First-principles data

Formula, Space group, Theory, Unit cell volume [Å³], Number of formula units Z
Ba7Pt2Au2In, I4/mmm, r²SCAN, 1017, 2